Calculated properties

Formula  Symmetry  Case  Method  Result
NbAgAu  P4/nmm, no. 129  -  r2SCAN meta-GGA  volume-specific absorption cross-section σ_abs/V of a small sphere in H₂O (400–700 nm) 15 μm²/μm³; volume-specific absorption cross-section σ_abs/V of a small sphere in H₂O (700–1350 nm) 3.7 μm²/μm³
La3PdAl3Ge2  P-62m, no. 189  -  r2SCAN meta-GGA  magnitude of the Pd quadrupole coupling constant 6.88 MHz; maximum palladium nuclear quadrupole resonance (NQR) frequency 2.06 MHz; EFG Vzz (Al) -1.86 ×10²¹ V/m²; EFG asymmetry parameter η at the Al site 0.29; magnitude of the Al quadrupole coupling constant 6.60 MHz; maximum aluminum nuclear quadrupole resonance (NQR) frequency 1.95 MHz
Zn24Se6S17  Pm, no. 6  neutral Zn-site vacancy, Zn-rich  r2SCAN meta-GGA  E_f 0.49 eV
MgNb2Rh3  P4/mmm, no. 123  -  DFT (PBEsol)  enthalpy of formation -0.44 eV atom⁻¹